DFT results

Task: estimate the r²SCAN+rVV10 and r²SCAN result for B2 BaSe.
Answer: electron Frohlich coupling 2.00, electron polaron binding 43 meV, electron polaron mass 0.62 m_e, hole Frohlich coupling 2.14, hole polaron binding 47 meV and hole polaron mass 0.68 m_e

Q: What does r²SCAN+rVV10 and r²SCAN give for K3P in P6_3/mmc?
A: The electron Frohlich coupling is 0.955, the electron polaron binding is 21 meV, the electron polaron mass is 0.22 m_e and the mean longitudinal polar phonon is 21 meV.

Q: What does r²SCAN+rVV10 and r²SCAN give for SrIn2S4 in Fddd?
A: The electron Frohlich coupling is 1.02, the electron polaron binding is 34 meV, the electron polaron mass is 0.34 m_e and the mean longitudinal polar phonon is 33 meV.

Task: estimate the r²SCAN result for Ca4HoO(BO3)3 in Cm.
Answer: electron Frohlich coupling 2.89, electron polaron binding 185 meV, electron polaron mass 1.2 m_e, hole Frohlich coupling 6.74 and mean longitudinal polar phonon 61 meV

Q: What does r²SCAN give for Ag2MgSiS4 in I-42m?
A: The electron Frohlich coupling is 0.553, the electron polaron binding is 24 meV, the electron polaron mass is 0.28 m_e, the hole Frohlich coupling is 1.30, the hole polaron binding is 57 meV and the hole polaron mass is 1.8 m_e.

Task: estimate the r²SCAN+rVV10 and r²SCAN result for MoSeS in P-3m1.
Answer: electron Frohlich coupling 0.022, electron polaron binding 0.75 meV, electron polaron mass 0.69 m_e, hole Frohlich coupling 0.026, hole polaron binding 0.90 meV and hole polaron mass 0.96 m_e

Q: What does r²SCAN give for LiBa4CuO4(CO3)2 in I-42m?
A: The electron Frohlich coupling is 7.01, the hole Frohlich coupling is 7.18 and the mean longitudinal polar phonon is 41 meV.

Task: estimate the r²SCAN result for Ba2SrB6O12 in R-3c.
Answer: electron Frohlich coupling 3.20, electron polaron binding 159 meV, electron polaron mass 1.1 m_e, hole Frohlich coupling 8.55 and mean longitudinal polar phonon 47 meV

Task: estimate the r²SCAN result for MgS in P6_3mc.
Answer: electron Frohlich coupling 0.895, electron polaron binding 49 meV, electron polaron mass 0.33 m_e and mean longitudinal polar phonon 54 meV

Q: What does r²SCAN+rVV10 and r²SCAN give for K2AuP in Cmcm?
A: The electron Frohlich coupling is 1.15, the electron polaron binding is 23 meV, the electron polaron mass is 0.37 m_e and the mean longitudinal polar phonon is 19 meV.

Task: estimate the r²SCAN result for Ba2PO3N in Pnma.
Answer: electron Frohlich coupling 5.02, electron polaron binding 241 meV, hole Frohlich coupling 5.71 and mean longitudinal polar phonon 45 meV

Q: What does r²SCAN give for Sr2P2O7 in Pnma?
A: The electron Frohlich coupling is 3.71, the electron polaron binding is 174 meV, the electron polaron mass is 1.2 m_e, the hole Frohlich coupling is 10.1 and the mean longitudinal polar phonon is 44 meV.